- BaTe2O6 (Cmcm): r2SCAN+U calculated band-gap energy 2.52 eV
- CaY2O4 (Cmcm): DFT-HSE06 calculated band-gap energy 4.72 eV
- Ba2MgPuO6 (Fm-3m): DFT-HSE06 calculated band-gap energy 2.72 eV
- SrBi2ZrO6 (R3): DFT-r2SCAN calculated band-gap energy 3.53 eV
- Te2SO7 (Pmn21): DFT-HSE06 calculated band-gap energy 4.45 eV
- RbBiGeS4 (P21/c), on the r2SCAN+rVV10 structure: HISS calculated band-gap energy 2.86 eV; vs observed: RbBiGeS4 (monoclinic): band gap 2.23 eV
- BaAg5Ga2 (Immm): DFT-r2SCAN calculated band-gap energy 0.00 eV
- C10H2F4O2Te (P-1): DFT (LDA) calculated band-gap energy 2.34 eV
- Cs2CuVCl6 (P-3m1): DFT-HSE06 calculated band-gap energy 1.72 eV
- A15 Cr3Rh, +1.5% shear strain between [110] and [001]: DFT-HSE06 calculated band-gap energy 0.00 eV; vs observed: unstrained Cr3Rh (A15, Pm-3n): band gap 0 eV (a metal, no gap)
- Ir7Sn (Fm-3m): DFT-HSE06 calculated band-gap energy 0.00 eV
- NaLiTe (Pnma): DFT-HSE06 calculated band-gap energy 3.16 eV